Simulation summary

formula & space group & system & theory & incorporated Mg content x (atoms/f.u.) \\
\hline
TiSe2 & R-3m & element: Mg & the filling of voids (a learned potential's choice of filling) & 1 \\